Simulation summary

PET-OMat-S (machine-learned potential) predicts that NbWC2 (P4/mmm, #123) has a cell volume of 43.72 Å³ and a number of atoms in the cell of 4.
PBE+D3(BJ) gives CdZn5Te6 (Amm2) a cell volume of 741.6 Å³ and a number of atoms in the cell of 24.
vdW-DF3-opt2 predicts that ZrTa3Pt2Ge4 (Cm) has a volume of the unit cell of 336.4 Å³ and a number of atoms in the cell of 20.
DFT (r2SCAN) predicts that Ti2HfO6 (C2/m, #12) has a unit cell volume of 206.8 Å³, a number of formula units Z of 2 and a volume per atom of 11.49 Å³.
DFT (r2SCAN) gives K2AgNbO4 (Amm2) a unit cell volume (Z = 16) of 2102 Å³.
PET-OMat-S (machine-learned potential) gives SnCuAg2 (Fm-3m, #225) a volume of the unit cell (Z = 4) of 289.1 Å³ and a volume per atom of 18.07 Å³.
DFT-PBEsol predicts that Sn5S3Se2 (R-3m, #166) has a unit cell volume (hexagonal axes) of 741.0 Å³ and a number of formula units Z of 3.
r²SCAN+rVV10 predicts that erbium chloride (ErCl3) (I4/m, #87) has a conventional cell volume of 2077 Å³ and a number of atoms in the cell of 64.
DFT (r2SCAN) predicts that NiFe3Ge6 (P-4c2, #116) has a cell volume (Z = 2) of 282.8 Å³.
vdW-DF-cx gives clausthalite (lead selenide) a unit cell volume of 235.3 Å³ and a number of atoms in the cell of 8.
GFN1-xTB (tight binding) predicts that ordered Si0.5Sn0.5 (P63/mmc, #194) (remark: doubtful: it relaxed to a cell whose proportions differ from the given one's by over 8%) has a cell volume (4 atoms) of 75.41 Å³.
MEAM (force field) gives Si3C (P-4m2) a volume of the unit cell (Z = 1) of 60.98 Å³.
hybrid DFT (HSE06) predicts that Au3LiNa2C6 (R32, #155) has a unit cell volume (hexagonal axes) of 725.9 Å³ and a number of atoms in the cell of 36.
DFT (r2SCAN) predicts that AlPd5Zr (P4/mmm, #123) has a volume of the conventional unit cell of 112.1 Å³ and a number of atoms in the cell of 7.
HSE06+D3 predicts that O1-nickel dioxide (P-3m1, #164) has a unit cell volume (3 atoms) of 30.26 Å³.
DFT (LDA) gives CaTe (Pm-3m) a volume of the unit cell of 55.32 Å³ and a number of formula units Z of 1.
SevenNet-l3i5 (machine-learned potential) predicts that Pd9Fe7 (I4/mmm, #139) (remark: not the ground state; doubtful: it relaxed to a cell whose proportions differ from the given one's by over 8%) has a unit cell volume (32 atoms) of 451.9 Å³.
HSE12 gives Al2Fe3Si (P4/mmm, #123) (remark: doubtful) a unit cell volume of 69.76 Å³, a number of formula units Z of 1 and a volume per atom of 11.63 Å³.
PET-OMAD-S+D3(BJ) (machine-learned potential) gives HfMgBaSe4 (P4/nbm, #125) a volume of the conventional unit cell (14 atoms) of 408.9 Å³ and a volume per atom of 29.20 Å³.
r²SCAN+U+rVV10 predicts that K2MnCl4 (Cmce) has a cell volume V (Z = 4) of 766.4 Å³.
DFT (r2SCAN) gives FeCrTi2 (Fm-3m, #225) a unit cell volume (Z = 4) of 220.3 Å³.
AM05 gives Li4AuCl3 (Pm-3m) a volume of the unit cell of 142.5 Å³ and a number of formula units Z of 1.
PBE+D3 gives Sn3Ce (Pm-3m, #221) a conventional cell volume (4 atoms) of 100.8 Å³.
DFT-PBEsol gives MoNi3Ag4 (R3m) a unit cell volume (hexagonal axes, 24 atoms) of 340.5 Å³.